Cu3Al5 in Pmm2 by EAM (force field) → cell volume 120.5 Å³, number of formula units Z 1
Cs2PbSe2 in P21/c by r2SCAN+rVV10 → cell volume (Z = 4) 821.8 Å³, volume per atom 41.09 Å³